DFT results

We ran anisotropic Eliashberg theory in PBEsol on Ir3Si in I4/mcm, #140 and found that its superconducting critical temperature Tc (anisotropic Migdal–Eliashberg) is 1.0 K.

We ran anisotropic Eliashberg theory in PBEsol on LiSc2Os in Fm-3m, #225 and found that its superconducting critical temperature Tc (anisotropic Migdal–Eliashberg) is 0.1 K.